Computed values

[r2SCAN+rVV10] TbBiTe3 [C2/m]: unit cell volume (Z = 4) = 714.4 Å³
[HSE06+D3] ferroelectric lithium metatantalate: unit cell volume (hexagonal axes, Z = 6) = 305.4 Å³
[DFT (PBEsol)] CoCu6 [Fmmm]: unit cell volume = 315.2 Å³, number of atoms in the cell = 28
[DFT (r2SCAN)] orthorhombic CuK2S4V [Fddd, no. 70]: unit cell volume = 1581 Å³, number of atoms in the cell = 64